Simulation summary

r2SCAN+rVV10 with HSE06 band edges run on Cd1 Cs1 Se3 Y1 in Cmcm, N substitutional on Se, multiplicity 4, Wyckoff letter c, fractional position 0, 0.94, 0.25 (remark: further charges may be stable) finished: unpaired-spin count for q = 0 = 1, unpaired-spin count for q = -1 = 0.00
r2SCAN with HSE06 band edges run on Sr₂V₂O₇ (strontium pyrovanadate) in C2/m, Eu substitutional on Sr finished: unpaired-spin count for q = +1 = 6, unpaired-spin count for q = 0 = 7
r2SCAN with HSE06 band edges run on chalcopyrite BeGeP₂, Co substitutional on Ge finished: unpaired-spin count for q = +1 = 0.00, unpaired-spin count for q = 0 = 1, unpaired-spin count for q = -1 = 2, unpaired-spin count for q = -2 = 3
r2SCAN with HSE06 band edges run on O6 Rh1 Sr2 Ta1 in I4/m, missing Ta atom (remark: further charges may be stable) finished: unpaired-spin count for q = -4 = 1, unpaired-spin count for q = -5 = 0.00
r2SCAN+rVV10 with HSE06 band edges run on C₁₈H₁₅CrNO₃ in P1̄, missing N atom finished: unpaired-spin count for q = 0 = 1, unpaired-spin count for q = -1 = 0.00
r2SCAN with HSE06 band edges run on barylite-1O (BaBe₂Si₂O₇), Li substitutional on Be finished: unpaired-spin count for q = +1 = 0.00, unpaired-spin count for q = 0 = 1, unpaired-spin count for q = -1 = 0.00
r2SCAN with HSE06 band edges run on In₂TiO₅ (indium titanate) in Pnma, native Ti interstitial (remark: further charges may be stable) finished: unpaired-spin count for q = +4 = 0.00, unpaired-spin count for q = +3 = 1
r2SCAN with HSE06 band edges run on HfTiO₄ (hafnium titanate) in I4₁/a, native Ti interstitial (remark: further charges may be stable) finished: unpaired-spin count for q = +4 = 0.00, unpaired-spin count for q = +3 = 1, unpaired-spin count for q = +2 = 2, unpaired-spin count for q = +1 = 1
r2SCAN with HSE06 band edges run on double perovskite barium magnesium tungstate, Li substitutional on Mg finished: unpaired-spin count for q = +2 = 1, unpaired-spin count for q = +1 = 0.00, unpaired-spin count for q = -1 = 0.00
r2SCAN+rVV10 with HSE06 band edges run on Cd3 Mg2 S4 Te1 in I4̄m2, N substitutional on S, crystallographic site 4f, (x, y, z) = (0, 0.5, 0.64) (remark: further charges may be stable) finished: unpaired-spin count for q = 0 = 1, unpaired-spin count for q = -1 = 0.00
r2SCAN with HSE06 band edges run on Ba1 Mg1 O7 Si2 Sr1 in P2₁, Al substitutional on Si, on the 2a site, fractional coordinates 0.46, 0.2, 0.88 finished: unpaired-spin count for q = +2 = 1, unpaired-spin count for q = +1 = 0.00, unpaired-spin count for q = 0 = 1, unpaired-spin count for q = -1 = 0.00
r2SCAN with HSE06 band edges run on O6 Sc1 Y3 in Ia3̄, Mg substitutional on Y (remark: further charges may be stable) finished: unpaired-spin count for q = +1 = 0.00, unpaired-spin count for q = 0 = 1, unpaired-spin count for q = -1 = 0.00